| Crystal | Symmetry | Case | Method | Remark | Result |
|---|---|---|---|---|---|
| NiAs-type BaO | No. 194 | +2.4% [1-100] uniaxial strain | B3LYP | - | lowest zone-center optical phonon frequency (negative if imaginary) 72.08 cm-1 |
| Ba2ICl3 | P-4m2 | - | r2SCAN+rVV10 | - | E_above_hull 106 meV atom⁻¹; cohesive energy (E_coh) 4.36 eV/atom; D_calc 3.90 g/cm^3; formation energy per atom including spin-orbit coupling -2.713 eV/atom |
| HfCuGa2 | Cmcm | - | PET-MAD-S 1.6 (machine-learned potential) | without LO-TO splitting | highest Γ-point phonon frequency 261 cm-1 |
| PaNaN2 | No. 166 | - | r2SCAN with spin–orbit coupling | - | r2SCAN band gap with spin-orbit coupling 1.93 eV |
| PtI2Br | No. 15 | under biaxial strain of -1% in the (001) plane | r2SCAN0 | - | calculated bandgap 1.8 eV |
| Cu2Sr2SeSF2 | No. 99 | - | r2SCAN with spin–orbit coupling | - | r2SCAN band gap with spin-orbit coupling 1.87 eV |
| Al2Ni3As | R-3m | - | MACE-MPA-0 (machine-learned potential) | - | VRH shear modulus G 46.63 GPa; E_VRH 125.3 GPa; elastic stiffness coefficient c11 195.4 GPa; elastic stiffness coefficient c12 81.33 GPa; elastic stiffness coefficient c13 89.51 GPa; elastic stiffness coefficient c33 319.8 GPa |
| Ta2V3S8 | C2/m | - | r2SCAN meta-GGA | the magnetic order is undecided | magnetic moment 0.2 μ_B/atom |